First-principles data

Formula & Symmetry & Theory & Result \\
\hline
orthorhombic intermetallic Nb$_{5}$Fe$_{6}$Al & Immm, #71 & r²SCAN & maximum integrated spin magnetization within an atomic sphere 1.87 μ_B; relative energy of the lowest-lying non-altermagnetic spin structure (lowest altermagnet taken as zero) -60 meV per magnetic atom \\
SrGdAl$_{3}$O$_{7}$ melilite & Cmm2, #35 & r²SCAN & maximum integrated spin magnetization within an atomic sphere 6.87 μ_B; mean spin splitting ⟨ΔE$_{s}$⟩ of the filled bands (topmost 1 eV) 0.009 eV; mean spin splitting ⟨ΔE$_{s}$⟩ of the empty bands (lowest 1 eV) 0.00 eV; relative energy of the lowest-lying non-altermagnetic spin structure (lowest altermagnet taken as zero) 0.0 meV per magnetic atom \\
hexagonal magnesium manganese rhodium phosphide MgMn$_{3}$Rh$_{3}$P$_{4}$ & P$\bar{6}$m2, #187 & r²SCAN & maximum integrated spin magnetization within an atomic sphere 3.26 μ_B \\
HfVPd6 & P63/mmc & r²SCAN & maximum integrated spin magnetization within an atomic sphere 1.79 μ_B; mean spin splitting ⟨ΔE$_{s}$⟩ of the filled bands (topmost 1 eV) 0.023 eV; mean spin splitting ⟨ΔE$_{s}$⟩ of the empty bands (lowest 1 eV) 0.044 eV; maximum current spin polarization 0.0 %; relative energy of the lowest-lying non-altermagnetic spin structure (lowest altermagnet taken as zero) 8.2 meV per magnetic atom \\
tetragonal intermetallic Ti$_{4}$MnPd & P4/mmm, #123 & r²SCAN & maximum integrated spin magnetization within an atomic sphere 2.79 μ_B \\
tetragonal intermetallic Zr$_{3}$Mn$_{2}$Pt & P4/mmm, #123 & r²SCAN & maximum integrated spin magnetization within an atomic sphere 3.50 μ_B \\
rhombohedral intermetallic BaNi$_{2}$Rh & R3m, #160 & r²SCAN & maximum integrated spin magnetization within an atomic sphere 0.61 μ_B \\
trigonal CrPaSiO$_{6}$ & P$\bar{3}$1c, #163 & r²SCAN+U & maximum integrated spin magnetization within an atomic sphere 2.51 μ_B; mean spin splitting ⟨ΔE$_{s}$⟩ of the filled bands (topmost 1 eV) 0.018 eV; mean spin splitting ⟨ΔE$_{s}$⟩ of the empty bands (lowest 1 eV) 0.009 eV; relative energy of the lowest-lying non-altermagnetic spin structure (lowest altermagnet taken as zero) 0.4 meV per magnetic atom \\
orthorhombic magnesium manganese rhodium arsenide Mg$_{2}$MnRhAs$_{2}$ & Ibam, #72 & r²SCAN & maximum integrated spin magnetization within an atomic sphere 3.62 μ_B \\
ZrNb2Mn9 & R-3m & r²SCAN & maximum integrated spin magnetization within an atomic sphere 3.28 μ_B \\
orthorhombic intermetallic Y$_{3}$Sc$_{4}$ & Immm, #71 & r²SCAN & maximum integrated spin magnetization within an atomic sphere 0.49 μ_B \\
monoclinic copper scandium fluoride CuScF$_{5}$ & C2/c, #15 & r²SCAN+U & maximum integrated spin magnetization within an atomic sphere 0.81 μ_B; mean spin splitting ⟨ΔE$_{s}$⟩ of the filled bands (topmost 1 eV) 0.012 eV; mean spin splitting ⟨ΔE$_{s}$⟩ of the empty bands (lowest 1 eV) 0.004 eV; relative energy of the lowest-lying non-altermagnetic spin structure (lowest altermagnet taken as zero) 0.0 meV per magnetic atom \\
tetragonal MnSbF$_{4}$ & I4$_{1}$/amd, #141 & r²SCAN+U & maximum integrated spin magnetization within an atomic sphere 4.08 μ_B \\
TiPdAs & P-62m & r²SCAN & maximum integrated spin magnetization within an atomic sphere 0.79 μ_B \\
orthorhombic Ni$_{5}$HfO$_{4}$(BO$_{3}$)$_{2}$ & Pnma, #62 & r²SCAN+U & maximum integrated spin magnetization within an atomic sphere 1.70 μ_B; mean spin splitting ⟨ΔE$_{s}$⟩ of the filled bands (topmost 1 eV) 0.008 eV; mean spin splitting ⟨ΔE$_{s}$⟩ of the empty bands (lowest 1 eV) 0.002 eV; relative energy of the lowest-lying non-altermagnetic spin structure (lowest altermagnet taken as zero) 1.1 meV per magnetic atom \\
monoclinic TlCuAsO$_{4}$ & C2/c, #15 & r²SCAN+U & maximum integrated spin magnetization within an atomic sphere 0.69 μ_B; relative energy of the lowest-lying non-altermagnetic spin structure (lowest altermagnet taken as zero) 0.0 meV per magnetic atom \\
Cu3Zn(OH)6Cl2 & R-3m & r²SCAN+U & maximum integrated spin magnetization within an atomic sphere 0.73 μ_B \\
GdTlPo2 & R-3m & r²SCAN+rVV10 & maximum integrated spin magnetization within an atomic sphere 7.06 μ_B \\
monoclinic thallium copper mercury bromide Tl$_{2}$CuHgBr$_{6}$ & C2/m, #12 & r²SCAN+U+rVV10 & maximum integrated spin magnetization within an atomic sphere 0.44 μ_B \\
trigonal barium iron rhodium oxide Ba$_{3}$Fe$_{2}$RhO$_{9}$ & P$\bar{3}$m1, #164 & r²SCAN+U & maximum integrated spin magnetization within an atomic sphere 3.82 μ_B \\
tetragonal intermetallic Nb$_{2}$FePt$_{9}$ & P4/mmm, #123 & r²SCAN & maximum integrated spin magnetization within an atomic sphere 3.46 μ_B \\
monoclinic vanadium molybdenum fluoride V$_{2}$MoF$_{8}$ & C2/m, #12 & r²SCAN+U & maximum integrated spin magnetization within an atomic sphere 1.85 μ_B \\
monoclinic Mn$_{4}$Se$_{2}$S$_{3}$ & C2/m, #12 & r²SCAN & maximum integrated spin magnetization within an atomic sphere 4.17 μ_B \\
tetragonal lithium copper chloride Li$_{6}$CuCl$_{8}$ & I4/mmm, #139 & r²SCAN+U & maximum integrated spin magnetization within an atomic sphere 0.61 μ_B \\
V5Ga2Si & I4/mcm & r²SCAN & maximum integrated spin magnetization within an atomic sphere 1.52 μ_B \\
β-VO(SO$_{4}$) & - & r²SCAN+U & maximum integrated spin magnetization within an atomic sphere 0.74 μ_B; relative energy of the lowest-lying non-altermagnetic spin structure (lowest altermagnet taken as zero) -3.6 meV per magnetic atom \\
orthorhombic tantalum chromium boride TaCrB$_{4}$ & Immm, #71 & r²SCAN & maximum integrated spin magnetization within an atomic sphere 2.42 μ_B \\
Na4Cu3FeO8 & R-3m & r²SCAN+U & maximum integrated spin magnetization within an atomic sphere 4.01 μ_B \\
tetragonal intermetallic Ti$_{2}$CoPd$_{9}$ & P4/mmm, #123 & r²SCAN & maximum integrated spin magnetization within an atomic sphere 2.32 μ_B \\
trigonal manganese ruthenium telluride Mn$_{2}$RuTe$_{6}$ & P$\bar{3}$1m, #162 & r²SCAN+rVV10 & maximum integrated spin magnetization within an atomic sphere 3.62 μ_B \\
Ti6Ni5Pt & P-1 & r²SCAN & maximum integrated spin magnetization within an atomic sphere 0.69 μ_B \\
TaNb2Mn9 & R-3m & r²SCAN & maximum integrated spin magnetization within an atomic sphere 3.07 μ_B \\